1. K2NaPbF6 (P21/c): HSE06 max abs(m) in Pb atomic spheres 0.19 μ_B, max abs(m) in F atomic spheres 0.10 μ_B
2. MgNiO2 (I41/amd, No. 141): HSE06 max abs(m) in Ni atomic spheres 1.68 μ_B
3. CuSO4 (copper sulfate) (P-42c, No. 112): HSE06 max abs(m) in Cu atomic spheres 0.78 μ_B [measured: CuSO4 (Pnma): ordered moment = 0.83 μB (for Cu, 4.2 K)]
4. TlPbUCl6 (P-31c, No. 163): HSE06 max abs(m) in U atomic spheres 2.72 μ_B
5. BaMnP2O7 (P-1): HSE06 max abs(m) in Mn atomic spheres 4.20 μ_B
6. Sr8Rh3TiO16 (I-42m, No. 121): HSE06 max abs(m) in Rh atomic spheres 0.56 μ_B, max abs(m) in O atomic spheres 0.11 μ_B
7. Nb3Te2Se4 (P3m1): HSE06 max abs(m) in Nb atomic spheres 0.63 μ_B
8. K3Na3CoF8 (R-3m, No. 166): HSE06 max abs(m) in Co atomic spheres 2.67 μ_B
9. Li3MoBr8 (P2, No. 3): HSE06 max abs(m) in Mo atomic spheres 1.30 μ_B, max abs(m) in Br atomic spheres 0.33 μ_B
10. LaRhPdP2 (P4/nmm, No. 129): HSE06 max abs(m) in Rh atomic spheres 0.44 μ_B
11. RbTiCl3 (C2/m, No. 12): HSE06 max abs(m) in Ti atomic spheres 1.59 μ_B
12. NbS2 (niobium disulfide) (R3m, No. 160): HSE06 max abs(m) in Nb atomic spheres 0.46 μ_B
13. Ba4CaIr3O12 (C2/m, No. 12): HSE06 max abs(m) in Ir atomic spheres 0.90 μ_B, max abs(m) in O atomic spheres 0.17 μ_B
14. CuMg5O6 (C2/m): HSE06 max abs(m) in Cu atomic spheres 0.75 μ_B
15. Li2CdNiF6 (R3, No. 146): HSE06 max abs(m) in Ni atomic spheres 1.76 μ_B
16. Gd2NiO4 (I4/mmm, No. 139): HSE06 max abs(m) in Gd atomic spheres 6.84 μ_B, max abs(m) in Ni atomic spheres 1.60 μ_B
17. Tl2U3TaO12 (P-1, No. 2): HSE06 max abs(m) in U atomic spheres 0.87 μ_B
18. Ba4YPt3O12 (C2/m): HSE06 max abs(m) in Pt atomic spheres 0.14 μ_B, max abs(m) in O atomic spheres 0.11 μ_B
19. Sr2YCu2MnO7 (Ima2, No. 46): HSE06 max abs(m) in Mn atomic spheres 3.21 μ_B, max abs(m) in Cu atomic spheres 0.68 μ_B
20. YPt3O6 (Cmmm, No. 65): HSE06 max abs(m) in Pt atomic spheres 0.28 μ_B
21. FeVAsO6 (P42nm, No. 102): HSE06 max abs(m) in Fe atomic spheres 4.02 μ_B, max abs(m) in V atomic spheres 0.81 μ_B
22. Co2B2O5 (cobalt pyroborate) (P-1, No. 2): HSE06 max abs(m) in Co atomic spheres 2.63 μ_B
23. CsFeI3 (C2/c, No. 15): HSE06 max abs(m) in Fe atomic spheres 3.64 μ_B
24. Mn2P5O15 (P2/c, No. 13): HSE06 max abs(m) in Mn atomic spheres 3.78 μ_B
25. CrAm2TaO6 (C2/m, No. 12): HSE06 max abs(m) in Am atomic spheres 6.19 μ_B, max abs(m) in Cr atomic spheres 2.37 μ_B
26. BeMnSi2O6 (C2/c, No. 15): HSE06 max abs(m) in Mn atomic spheres 4.21 μ_B
27. K3Zn2MnF9 (P4/mmm, No. 123): HSE06 max abs(m) in Mn atomic spheres 4.19 μ_B
28. Rb5Hg2F12 (C2/m): HSE06 max abs(m) in F atomic spheres 0.48 μ_B, max abs(m) in Hg atomic spheres 0.16 μ_B
29. Ca2LaMoO6 (P-1, No. 2): HSE06 max abs(m) in Mo atomic spheres 0.52 μ_B
30. RbCu2HfCl8 (P-1, No. 2): HSE06 max abs(m) in Cu atomic spheres 0.35 μ_B
31. Li2CuPdO4 (P2/m, No. 10): HSE06 max abs(m) in Cu atomic spheres 0.72 μ_B, max abs(m) in O atomic spheres 0.15 μ_B
32. CaFeO2I (C2/m, No. 12): HSE06 max abs(m) in Fe atomic spheres 3.86 μ_B, max abs(m) in O atomic spheres 0.11 μ_B